Calculated properties

1. Y5Ni2Sb (I4/mcm): DFT-r2SCAN σ<sub>abs</sub>/V for a small spherical nanoparticle in water at λ = 400–700 nm 21 μm²/μm³, σ<sub>abs</sub>/V for a small spherical nanoparticle in water at λ = 700–1350 nm 6.3 μm²/μm³
2. LaPd2Bi2 (P21/m): r²SCAN+rVV10 σ<sub>abs</sub>/V for a small spherical nanoparticle in water at λ = 400–700 nm 18 μm²/μm³, σ<sub>abs</sub>/V for a small spherical nanoparticle in water at λ = 700–1350 nm 7.5 μm²/μm³
3. WIr<sub>3</sub> (Pmmn): DFT-r2SCAN σ<sub>abs</sub>/V for a small spherical nanoparticle in water at λ = 400–700 nm 6.2 μm²/μm³, σ<sub>abs</sub>/V for a small spherical nanoparticle in water at λ = 700–1350 nm 2.7 μm²/μm³
4. ordered V<sub>2</sub>W<sub>0.5</sub>Mo<sub>2.5</sub> (P4/mmm): DFT-r2SCAN σ<sub>abs</sub>/V for a small spherical nanoparticle in water at λ = 400–700 nm 10 μm²/μm³, σ<sub>abs</sub>/V for a small spherical nanoparticle in water at λ = 700–1350 nm 3.9 μm²/μm³
5. Y<sub>2</sub>Rh<sub>3</sub>ZnSi<sub>4</sub> (P-4m2): DFT-r2SCAN σ<sub>abs</sub>/V for a small spherical nanoparticle in water at λ = 400–700 nm 23 μm²/μm³, σ<sub>abs</sub>/V for a small spherical nanoparticle in water at λ = 700–1350 nm 6.0 μm²/μm³
6. HfZrIr4Zn2 (P4/mmm): DFT-r2SCAN σ<sub>abs</sub>/V for a small spherical nanoparticle in water at λ = 400–700 nm 13 μm²/μm³, σ<sub>abs</sub>/V for a small spherical nanoparticle in water at λ = 700–1350 nm 3.2 μm²/μm³
7. LuCu3Al2 (Cmmm): DFT-r2SCAN σ<sub>abs</sub>/V for a small spherical nanoparticle in water at λ = 400–700 nm 19 μm²/μm³, σ<sub>abs</sub>/V for a small spherical nanoparticle in water at λ = 700–1350 nm 6.8 μm²/μm³
8. ScCo<sub>2</sub>Sb (Fm-3m): DFT-r2SCAN σ<sub>abs</sub>/V for a small spherical nanoparticle in water at λ = 400–700 nm 8.7 μm²/μm³, σ<sub>abs</sub>/V for a small spherical nanoparticle in water at λ = 700–1350 nm 1.8 μm²/μm³
9. Ba<sub>2</sub>Cu<sub>2</sub>Zn<sub>3</sub> (C2/m): DFT-r2SCAN σ<sub>abs</sub>/V for a small spherical nanoparticle in water at λ = 400–700 nm 21 μm²/μm³, σ<sub>abs</sub>/V for a small spherical nanoparticle in water at λ = 700–1350 nm 5.5 μm²/μm³
10. MoGe (P2<sub>1</sub>3): DFT-r2SCAN σ<sub>abs</sub>/V for a small spherical nanoparticle in water at λ = 400–700 nm 9.0 μm²/μm³, σ<sub>abs</sub>/V for a small spherical nanoparticle in water at λ = 700–1350 nm 7.3 μm²/μm³
11. Sn<sub>4</sub>BiSb<sub>5</sub> (I4/mmm): r²SCAN+rVV10 σ<sub>abs</sub>/V for a small spherical nanoparticle in water at λ = 400–700 nm 4.8 μm²/μm³, σ<sub>abs</sub>/V for a small spherical nanoparticle in water at λ = 700–1350 nm 1.5 μm²/μm³
12. ordered In<sub>0.0625</sub>Ga<sub>0.875</sub>Al<sub>0.0625</sub> (Amm2): DFT-r2SCAN σ<sub>abs</sub>/V for a small spherical nanoparticle in water at λ = 400–700 nm 1.8 μm²/μm³, σ<sub>abs</sub>/V for a small spherical nanoparticle in water at λ = 700–1350 nm 0.62 μm²/μm³
13. Ba<sub>2</sub>Mg<sub>4</sub>In<sub>3</sub>Al (P-4m2): DFT-r2SCAN σ<sub>abs</sub>/V for a small spherical nanoparticle in water at λ = 400–700 nm 17 μm²/μm³, σ<sub>abs</sub>/V for a small spherical nanoparticle in water at λ = 700–1350 nm 8.6 μm²/μm³
14. La<sub>2</sub>Cu<sub>4</sub>AuGe<sub>3</sub> (P-4m2): DFT-r2SCAN σ<sub>abs</sub>/V for a small spherical nanoparticle in water at λ = 400–700 nm 19 μm²/μm³, σ<sub>abs</sub>/V for a small spherical nanoparticle in water at λ = 700–1350 nm 5.9 μm²/μm³
15. CeNiSnH (Pnma): DFT-r2SCAN σ<sub>abs</sub>/V for a small spherical nanoparticle in water at λ = 400–700 nm 15 μm²/μm³, σ<sub>abs</sub>/V for a small spherical nanoparticle in water at λ = 700–1350 nm 4.8 μm²/μm³
16. AgAsSe<sub>2</sub> (P4mm): DFT-r2SCAN σ<sub>abs</sub>/V for a small spherical nanoparticle in water at λ = 400–700 nm 18 μm²/μm³, σ<sub>abs</sub>/V for a small spherical nanoparticle in water at λ = 700–1350 nm 2.7 μm²/μm³
17. TiMn<sub>2</sub>Al<sub>5</sub> (I4/mmm): DFT-r2SCAN σ<sub>abs</sub>/V for a small spherical nanoparticle in water at λ = 400–700 nm 13 μm²/μm³, σ<sub>abs</sub>/V for a small spherical nanoparticle in water at λ = 700–1350 nm 4.1 μm²/μm³
18. Ru<sub>5</sub>Al<sub>4</sub>Sn (P4/mmm): DFT-r2SCAN σ<sub>abs</sub>/V for a small spherical nanoparticle in water at λ = 400–700 nm 18 μm²/μm³, σ<sub>abs</sub>/V for a small spherical nanoparticle in water at λ = 700–1350 nm 12 μm²/μm³
19. Ho4Ni2InGe4 (C2/m): DFT-r2SCAN σ<sub>abs</sub>/V for a small spherical nanoparticle in water at λ = 400–700 nm 13 μm²/μm³, σ<sub>abs</sub>/V for a small spherical nanoparticle in water at λ = 700–1350 nm 4.9 μm²/μm³
20. AcScZn<sub>2</sub>Al<sub>2</sub> (P-3m1): DFT-r2SCAN σ<sub>abs</sub>/V for a small spherical nanoparticle in water at λ = 400–700 nm 14 μm²/μm³, σ<sub>abs</sub>/V for a small spherical nanoparticle in water at λ = 700–1350 nm 6.6 μm²/μm³
21. Sr<sub>2</sub>Rh<sub>4</sub>ZnGe<sub>3</sub> (P-4m2): DFT-r2SCAN σ<sub>abs</sub>/V for a small spherical nanoparticle in water at λ = 400–700 nm 22 μm²/μm³, σ<sub>abs</sub>/V for a small spherical nanoparticle in water at λ = 700–1350 nm 5.6 μm²/μm³
22. Au<sub>5</sub>Zn (P4/mmm): DFT-r2SCAN σ<sub>abs</sub>/V for a small spherical nanoparticle in water at λ = 400–700 nm 30 μm²/μm³, σ<sub>abs</sub>/V for a small spherical nanoparticle in water at λ = 700–1350 nm 0.94 μm²/μm³
23. AgInGa2 (C2/m): DFT-r2SCAN σ<sub>abs</sub>/V for a small spherical nanoparticle in water at λ = 400–700 nm 6.8 μm²/μm³, σ<sub>abs</sub>/V for a small spherical nanoparticle in water at λ = 700–1350 nm 2.2 μm²/μm³
24. Zr<sub>6</sub>Pt<sub>7</sub>Al<sub>16</sub> (Fm-3m): DFT-r2SCAN σ<sub>abs</sub>/V for a small spherical nanoparticle in water at λ = 400–700 nm 11 μm²/μm³, σ<sub>abs</sub>/V for a small spherical nanoparticle in water at λ = 700–1350 nm 5.0 μm²/μm³